DFT results

[r²SCAN+rVV10] C12H9BrN2 [P-1, no. 2]: calculated band gap = 1.42 eV
[r2SCAN] TiV2Fe3 [P4/mmm]: log moment slope with log volume = 2.34, hydrostatic bulk modulus = 116 GPa
[r2SCAN] Y7O6F9 [P2/c, no. 13]: net magnetic moment = 0.00 μB/atom
[HSE06] CrLu2O6 [I-42m, no. 121], +4.5% shear strain between [110] and [001]: calculated band gap = 3.56 eV
[r²SCAN+U] TiCu3O4 [P21/c, no. 14]: electron density of states mass = 9.2 m_e, effective density of conduction states at 300 K = 7e+20 per cm³, distance to the next conduction band of its spin = 0.00 eV, hole mass = 3.0 m_e, hole density of states mass = 6.1 m_e, effective density of valence states at 300 K = 3.8e+20 per cm³
[DD-RSH-CAM] orthorhombic TiY2O5, interstitial Ti (remark: further charges may be stable): transition level above valence band (+1/0) = 6.71 eV, transition level below conduction band (+1/0) = 0.20 eV
[r2SCAN] CaNiCu [Cm] (remark: metallic, and in good metals electrons carry most of the heat): bulk over shear modulus = 2.38, longitudinal sound speed = 4.79 km/s, transverse sound speed = 2.49 km/s, mean sound speed = 2.78 km/s, Debye temperature = 322 K, minimum lattice thermal conductivity = 0.82 W/(m K)
[r²SCAN+U] CuSbAsO6 [C2/c, no. 15]: energy above hull = 58 meV/atom, density = 6.07 g/cm³, formation energy with spin-orbit coupling = -1.309 eV/atom
[r2SCAN] ZnPt3La2Si4 [P-4m2, no. 115]: reflectance (450 nm) = 44 %, reflectance (550 nm) = 45 %, reflectance (633 nm) = 42 %, reflectance (650 nm) = 42 %
[r²SCAN+rVV10] tetragonal InGaSb2(112) [zincblende (110)]/orthorhombic Sc2S3(001) stack: work of separation = 0.39 J/m², shortest distance across = 2.68 Å, interface dipole = -0.05 eV
[BEEF-vdW] CoFeNbSi [F-43m, no. 216]: lowest optical phonon at the zone centre (negative if imaginary) = 209.4 cm⁻¹
[PBEsol+DMFT] VWTiC3 [P3m1, no. 156], +0.5% biaxial strain in the (10-10) plane: largest lasting moment of a d shell in the paramagnet = 0.189 μB, largest instantaneous moment of a d shell = 1.749 μB, mass enhancement of the quasiparticles = 1.133
[r²SCAN+U] Rb3ZnNi2F9 [P-3m1]: volume = 13.7 Å³/atom
[r²SCAN+rVV10 with HSE06 band edges] Ga5As3Se3 [Pmm2, no. 25], Se antisite on the As site, site 2g at 0 0.17 0.76, in the growth that favours it most: formation energy with Fermi level at valence band top (charge +1) = -0.13 eV, formation energy with Fermi level at valence band top (charge 0) = 1.33 eV, formation energy with Fermi level at valence band top (charge -1) = 3.02 eV
[r²SCAN+rVV10] Y3AlTe [C2/m]: formation energy = -0.77 eV/atom
[r²SCAN+rVV10] Al2Sr5As6(110) surface [Pbam, no. 55], Al termination above As: tensile surface stress averaged over directions = 1.4 N/m